Calculated properties

Q: What does r²SCAN give for monoclinic Mn2Fe3Ga3 in C2/m, No. 12?
A: The conventional cell volume is 210.1 Å³, the number of formula units Z is 2 and the volume per atom is 13.13 Å³.

Task: estimate the GGA-PBEsol result for monoclinic Pd6AgAu3Sb2 in Cm, No. 8.
Answer: volume of the unit cell 392.4 Å³ and number of atoms in the cell 24